First-principles data

- triclinic BaCu₂SiSe₃S (No. 1): r2SCAN+rVV10 vibrational entropy (50 K) 56.8 J/(mol K), vibrational entropy (100 K) 129.6 J/(mol K), vibrational entropy (200 K) 235.2 J/(mol K), vibrational entropy (298 K) 307.2 J/(mol K), vibrational entropy (600 K) 440.8 J/(mol K), vibrational entropy (1000 K) 540.8 J/(mol K)
- orthorhombic TiSe₅ (No. 63): r2SCAN+rVV10 vibrational entropy (50 K) 27.6 J/(mol K), vibrational entropy (100 K) 78.6 J/(mol K), vibrational entropy (200 K) 159.6 J/(mol K), vibrational entropy (298 K) 214.8 J/(mol K), vibrational entropy (600 K) 315.6 J/(mol K), vibrational entropy (1000 K) 391.8 J/(mol K)
- spinel Er₂MgSe₄: r2SCAN+rVV10 vibrational entropy (50 K) 37.1 J/(mol K), vibrational entropy (100 K) 102.2 J/(mol K), vibrational entropy (200 K) 200.9 J/(mol K), vibrational entropy (298 K) 265.3 J/(mol K), vibrational entropy (600 K) 385.0 J/(mol K), vibrational entropy (1000 K) 473.2 J/(mol K)
- monoclinic BaMg₃(P₂O₇)₂ (No. 14): r²SCAN vibrational entropy (50 K) 18 J/(mol K), vibrational entropy (100 K) 75 J/(mol K), vibrational entropy (200 K) 213 J/(mol K), vibrational entropy (298 K) 339 J/(mol K), vibrational entropy (600 K) 631 J/(mol K), vibrational entropy (1000 K) 884 J/(mol K)
- orthorhombic RuOF₃ (No. 19): r²SCAN vibrational entropy (50 K) 7.0 J/(mol K), vibrational entropy (100 K) 25.0 J/(mol K), vibrational entropy (200 K) 65.5 J/(mol K), vibrational entropy (298 K) 100.0 J/(mol K), vibrational entropy (600 K) 175.0 J/(mol K), vibrational entropy (1000 K) 235.5 J/(mol K)
- orthorhombic TlNbB₂O₆ (No. 33): r²SCAN vibrational entropy (50 K) 36 J/(mol K), vibrational entropy (100 K) 79 J/(mol K), vibrational entropy (200 K) 152 J/(mol K), vibrational entropy (298 K) 210 J/(mol K), vibrational entropy (600 K) 342 J/(mol K), vibrational entropy (1000 K) 456 J/(mol K)
- monoclinic Ba₂CaGa₂P₄ (No. 12): r2SCAN+rVV10 vibrational entropy (50 K) 34.2 J/(mol K), vibrational entropy (100 K) 102.6 J/(mol K), vibrational entropy (200 K) 217.8 J/(mol K), vibrational entropy (298 K) 297.9 J/(mol K), vibrational entropy (600 K) 449.1 J/(mol K), vibrational entropy (1000 K) 562.5 J/(mol K)
- monoclinic AgMn₃O₈ (No. 12): r2SCAN+U vibrational entropy (50 K) 18 J/(mol K), vibrational entropy (100 K) 62 J/(mol K), vibrational entropy (200 K) 160 J/(mol K), vibrational entropy (298 K) 241 J/(mol K), vibrational entropy (600 K) 419 J/(mol K), vibrational entropy (1000 K) 564 J/(mol K)